{"compound": "Co2OF3", "space_group": "Imma", "method": "r2SCAN+U", "elastic tensor component C11 [GPa]": 223, "elastic tensor component C12 [GPa]": 87.9, "elastic tensor component C13 [GPa]": 116, "elastic tensor component C22 [GPa]": 199, "elastic tensor component C23 [GPa]": 36.3, "elastic tensor component C33 [GPa]": 282}
{"compound": "Sr11Cd6Sb12", "space_group": "C2/m", "method": "r2SCAN+rVV10", "elastic tensor component C46 [GPa]": 1.8}
{"compound": "CaLaSi", "space_group": "Pnma", "method": "r²SCAN", "elastic tensor component C44 [GPa]": 31.1, "elastic tensor component C55 [GPa]": 26.5, "elastic tensor component C66 [GPa]": 41.5}
{"compound": "BaTi2F10", "space_group": "C2/c", "method": "r²SCAN", "elastic tensor component C11 [GPa]": 67.5, "elastic tensor component C12 [GPa]": 41.6, "elastic tensor component C13 [GPa]": 48.0, "elastic tensor component C22 [GPa]": 84.4, "elastic tensor component C23 [GPa]": 40.9, "elastic tensor component C33 [GPa]": 63.3}
{"compound": "Ca8Pt2Ag", "space_group": "Cm", "method": "r²SCAN", "elastic tensor component C11 [GPa]": 53.5, "elastic tensor component C12 [GPa]": 17.8, "elastic tensor component C13 [GPa]": 18.7, "elastic tensor component C22 [GPa]": 57.9, "elastic tensor component C23 [GPa]": 17.1, "elastic tensor component C33 [GPa]": 38.5}
{"compound": "Sr2ZnAl", "space_group": "Amm2", "method": "r²SCAN", "elastic tensor component C11 [GPa]": 81.3, "elastic tensor component C12 [GPa]": 7.1, "elastic tensor component C13 [GPa]": 11.7, "elastic tensor component C22 [GPa]": 51.1, "elastic tensor component C23 [GPa]": 24.4, "elastic tensor component C33 [GPa]": 43.3}
{"compound": "hollandite Ir4KO8", "space_group": "I4/m", "method": "r²SCAN", "elastic tensor component C16 [GPa]": -19.5}
{"compound": "La6Sb5As", "space_group": "C2/m", "method": "r2SCAN+rVV10", "elastic tensor component C44 [GPa]": 49.4, "elastic tensor component C55 [GPa]": 49.5, "elastic tensor component C66 [GPa]": 36.1, "elastic tensor component C15 [GPa]": -18.8, "elastic tensor component C25 [GPa]": 18.9, "elastic tensor component C35 [GPa]": 0.0}
{"compound": "SmFeGe2O7", "space_group": "P21/c", "method": "r2SCAN+U", "elastic tensor component C11 [GPa]": 184, "elastic tensor component C12 [GPa]": 81.5, "elastic tensor component C13 [GPa]": 104, "elastic tensor component C22 [GPa]": 293, "elastic tensor component C23 [GPa]": 108, "elastic tensor component C33 [GPa]": 233}
{"compound": "Ga4In5Zn", "space_group": "C2/m", "method": "r²SCAN", "remark": "elastically unstable", "elastic tensor component C11 [GPa]": 54.9, "elastic tensor component C12 [GPa]": 47.4, "elastic tensor component C13 [GPa]": 44.8, "elastic tensor component C22 [GPa]": 52.6, "elastic tensor component C23 [GPa]": 39.9, "elastic tensor component C33 [GPa]": 52.0}
{"compound": "MgN14P8", "space_group": "Cmcm", "method": "r²SCAN", "elastic tensor component C11 [GPa]": 299, "elastic tensor component C12 [GPa]": 81.8, "elastic tensor component C13 [GPa]": 22.8, "elastic tensor component C22 [GPa]": 263, "elastic tensor component C23 [GPa]": 19.3, "elastic tensor component C33 [GPa]": 311}
{"compound": "B2 CuPd", "space_group": "Pm-3m", "method": "r²SCAN", "elastic tensor component C11 [GPa]": 196, "elastic tensor component C12 [GPa]": 163, "elastic tensor component C44 [GPa]": 99.3}
{"compound": "Cl3La3O7Si2", "space_group": "P2_1", "method": "r²SCAN", "elastic tensor component C46 [GPa]": -3.1}
{"compound": "LaSbF8", "space_group": "P21/m", "method": "r²SCAN", "elastic tensor component C46 [GPa]": -0.4}
{"compound": "HfZrSi2", "space_group": "Amm2", "method": "r²SCAN", "elastic tensor component C44 [GPa]": 90.8, "elastic tensor component C55 [GPa]": 83.1, "elastic tensor component C66 [GPa]": 159}
{"compound": "Ga2MgPt", "space_group": "Cmcm", "method": "r²SCAN", "elastic tensor component C44 [GPa]": 37.5, "elastic tensor component C55 [GPa]": 58.6, "elastic tensor component C66 [GPa]": 36.8}
{"compound": "Ni2Pt3Zn4", "space_group": "C2/m", "method": "r²SCAN", "elastic tensor component C11 [GPa]": 250, "elastic tensor component C12 [GPa]": 172, "elastic tensor component C13 [GPa]": 138, "elastic tensor component C22 [GPa]": 233, "elastic tensor component C23 [GPa]": 157, "elastic tensor component C33 [GPa]": 256}
{"compound": "O8ScV2Y", "space_group": "I-4m2", "method": "r²SCAN", "elastic tensor component C11 [GPa]": 258, "elastic tensor component C12 [GPa]": 64.1, "elastic tensor component C13 [GPa]": 97.6, "elastic tensor component C33 [GPa]": 321, "elastic tensor component C44 [GPa]": 44.5, "elastic tensor component C66 [GPa]": 24.6}
{"compound": "SSbSc4Se2", "space_group": "P2/m", "method": "r²SCAN", "elastic tensor component C11 [GPa]": 142, "elastic tensor component C12 [GPa]": 46.9, "elastic tensor component C13 [GPa]": 59.9, "elastic tensor component C22 [GPa]": 144, "elastic tensor component C23 [GPa]": 61.1, "elastic tensor component C33 [GPa]": 138}
{"compound": "Sc4GeTeSe2", "space_group": "P2/m", "method": "r²SCAN", "elastic tensor component C46 [GPa]": 17.3}
{"compound": "CuF6Pt", "space_group": "P-1", "method": "r²SCAN", "elastic tensor component C24 [GPa]": -2.6, "elastic tensor component C25 [GPa]": 9.2, "elastic tensor component C26 [GPa]": 4.1, "elastic tensor component C34 [GPa]": 3.7, "elastic tensor component C35 [GPa]": -7.3, "elastic tensor component C36 [GPa]": -3.2}
{"compound": "AuF2O6S2", "space_group": "P-1", "method": "r2SCAN+rVV10", "elastic tensor component C24 [GPa]": -7.1, "elastic tensor component C25 [GPa]": -3.2, "elastic tensor component C26 [GPa]": 1.6, "elastic tensor component C34 [GPa]": 1.9, "elastic tensor component C35 [GPa]": -0.1, "elastic tensor component C36 [GPa]": 4.0}
{"compound": "Ag2F3", "space_group": "C2/c", "method": "r²SCAN", "elastic tensor component C44 [GPa]": 11.7, "elastic tensor component C55 [GPa]": 21.3, "elastic tensor component C66 [GPa]": 12.0, "elastic tensor component C15 [GPa]": 16.0, "elastic tensor component C25 [GPa]": 7.5, "elastic tensor component C35 [GPa]": 25.9}
{"compound": "neodymium(III) tungstate (Nd2W3O12)", "space_group": "C2/c", "method": "r²SCAN", "elastic tensor component C44 [GPa]": 32.8, "elastic tensor component C55 [GPa]": 25.0, "elastic tensor component C66 [GPa]": 45.5, "elastic tensor component C15 [GPa]": -2.7, "elastic tensor component C25 [GPa]": -6.3, "elastic tensor component C35 [GPa]": 9.5}
{"compound": "tetrachlorotitanium (TiCl4)", "space_group": "P2_1/c", "method": "r2SCAN+rVV10", "elastic tensor component C44 [GPa]": 5.6, "elastic tensor component C55 [GPa]": 5.5, "elastic tensor component C66 [GPa]": 5.6, "elastic tensor component C15 [GPa]": 0.3, "elastic tensor component C25 [GPa]": -0.6, "elastic tensor component C35 [GPa]": 0.1}
{"compound": "C8H8N2Na2O14U", "space_group": "P-1", "method": "r2SCAN+U", "elastic tensor component C44 [GPa]": 21.2, "elastic tensor component C55 [GPa]": 14.9, "elastic tensor component C66 [GPa]": 26.4, "elastic tensor component C14 [GPa]": 2.1, "elastic tensor component C15 [GPa]": -12.2, "elastic tensor component C16 [GPa]": -15.0}
{"compound": "MnAu2Sn6", "space_group": "Immm", "method": "r²SCAN", "elastic tensor component C44 [GPa]": 12.4, "elastic tensor component C55 [GPa]": 18.7, "elastic tensor component C66 [GPa]": 9.4}
{"compound": "La8Sb5Se", "space_group": "I-4", "method": "r2SCAN+rVV10", "elastic tensor component C16 [GPa]": -0.9}
{"compound": "MgNi3P2", "space_group": "C2/m", "method": "r²SCAN", "elastic tensor component C11 [GPa]": 261, "elastic tensor component C12 [GPa]": 112, "elastic tensor component C13 [GPa]": 128, "elastic tensor component C22 [GPa]": 244, "elastic tensor component C23 [GPa]": 116, "elastic tensor component C33 [GPa]": 220}
{"compound": "CrSe4Ti2", "space_group": "C2/m", "method": "r²SCAN", "elastic tensor component C46 [GPa]": 0.9}
{"compound": "B4Ca2Rh5", "space_group": "Fmmm", "method": "r²SCAN", "elastic tensor component C11 [GPa]": 339, "elastic tensor component C12 [GPa]": 88.5, "elastic tensor component C13 [GPa]": 91.0, "elastic tensor component C22 [GPa]": 254, "elastic tensor component C23 [GPa]": 119, "elastic tensor component C33 [GPa]": 368}
{"compound": "CrTi2Te6", "space_group": "C2/m", "method": "r2SCAN+rVV10", "elastic tensor component C11 [GPa]": 40.3, "elastic tensor component C12 [GPa]": 25.1, "elastic tensor component C13 [GPa]": 19.9, "elastic tensor component C22 [GPa]": 84.1, "elastic tensor component C23 [GPa]": 15.0, "elastic tensor component C33 [GPa]": 76.2}